Computed values

r2SCAN predicts that the hafnium zirconium oxide HfZr$_{3}$O$_{8}$ (#121) has a magnetic moment per formula unit of 0.00 μB.
PBE gives the Tm-Co-Ni-Be compound TmCoNi$_{2}$Be$_{2}$ (#65) (remark: 4f moments left out) a magnetic moment per formula unit of 0.00 μB.
r2SCANh predicts that the cesium titanium oxide Cs$_{2}$TiO$_{3}$ (#63) has a magnetic moment per formula unit of 0.00 μB.
PBEsol predicts that Ba2UCrO6 (Fm-3m) (remark: other calculations of this phase find no net moment) has a magnetic moment per formula unit of 4.0 μB.
PBEsol+SOC predicts that the Ta-Co-Ti compound TaCo$_{6}$Ti$_{5}$ (#65) (remark: doubtful) has a magnetic moment per formula unit of 4.31 μB.
r2SCAN+rVV10 predicts that the Ni-Co compound NiCo$_{4}$ (#87) has a magnetic moment per formula unit of 8.02 μB.
r2SCAN gives As3 Ni4 Te2 (#160) a magnetic moment per formula unit of 0.00 μB.
PBE gives the La-Fe-Pt compound La$_{3}$Fe$_{7}$Pt$_{2}$ (#166) a magnetic moment per formula unit of 0.00 μB.